{"compound": "BaZnGe", "space_group": "No. 187", "method": "r²SCAN", "Im ε_inter at ħω = 3 eV": 15, "Im ε_inter at ħω = 5 eV": 6.9}
{"compound": "Sc₄NiPt₃", "space_group": "No. 47", "method": "r²SCAN", "N(EF) with SOC [per eV per atom]": 0.60, "cohesive energy with SOC [eV per atom]": 5.59}
{"compound": "CsSn₂VF₈", "space_group": "No. 2", "method": "r²SCAN+U", "hole effective mass mh* at 14° to the [110] axis [m_0]": 6.8, "hole effective mass mh* at 19° to the [1−10] axis [m_0]": 17}
{"compound": "Rb₂KTlF₄", "space_group": "No. 10", "method": "r²SCAN", "volume [A^3/atom]": 21.3}
{"compound": "Cu5Zn2Al2", "space_group": "C2/m", "method": "r²SCAN", "Cu 3d PDOS per atom integrated over occupied states": 9.8, "normalized first moment of the occupied Cu 3d projected density of states about EF [eV]": -3.74, "Zn 3d PDOS per atom integrated over occupied states": 10, "normalized first moment of the occupied Zn 3d projected density of states about EF [eV]": -8.06, "Al 3p PDOS per atom integrated over occupied states": 3.0, "normalized first moment of the occupied Al 3p projected density of states about EF [eV]": -4.31}
{"compound": "Sc₂In₄O₉", "space_group": "No. 165", "method": "r²SCAN+rVV10", "mass per unit volume [g/cm³]": 6.23, "energy above the convex hull of competing phases [meV atom⁻¹]": 37, "crystal binding energy relative to isolated atoms [eV per atom]": 5.52}
{"compound": "Fm-3m Pb(110) on Pnma Sb2Se3(100)", "method": "r²SCAN+rVV10", "closest atomic contact across the interface [angstrom]": 3.05, "interfacial dipole energy [eV]": -0.451}
{"compound": "NiPt₂Zn", "space_group": "No. 65", "method": "r²SCAN", "modulus of elasticity in shear [GPa]": 83.6, "Young's modulus [GPa]": 222, "negative ratio of transverse to axial strain": 0.33, "mass per unit volume [g/cm³]": 15.7, "bulk modulus under hydrostatic loading [GPa]": 213, "universal anisotropy": 0.87}
{"compound": "RbSrCO3F", "space_group": "P-6m2", "system": "+1% biaxial strain in the (10-10) plane", "method": "PBEsol", "calculated electronic band gap [eV]": 4.19}
{"compound": "Cs₂KMoBrCl₅", "space_group": "No. 107", "method": "HSE06", "formation energy from the elements [eV per atom]": -1.73}
{"compound": "RbTlNiBr₆", "space_group": "No. 149", "method": "HSE06", "calculated minimum direct band gap [eV]": 2.61, "calculated band gap including spin-orbit coupling [eV]": 2.46}
{"compound": "Rb₂ZrW₃O₁₂", "space_group": "No. 5", "method": "r²SCAN shifted to the HSE06 gap", "n∞": 2.00, "electronic dielectric constant": 4.00, "refractive index at 589 nm": 2.06, "long-wavelength birefringence": 0.095, "birefringence value (Δn) at λ = 589 nm": 0.107, "Abbe number": 24}